Q: What does revTPSS give for CsOs2O6 (space group Fd-3m)?
A: The cell volume V (Z = 8) is 1063 Å³.

Task: estimate the PBEsol result for Ba3HgN2O (space group P4/mmm, No. 123).
Answer: cell volume V (Z = 1) 156.5 Å³

Q: What does r²SCAN give for AlLiO2 (space group Fd-3m, No. 227)?
A: The cell volume V is 505.6 Å³ and the number of atoms in the cell is 64.

Task: estimate the rev-vdW-DF2 result for AlCuSe2 (space group P3m1, No. 156).
Answer: cell volume V (Z = 1) 90.84 Å³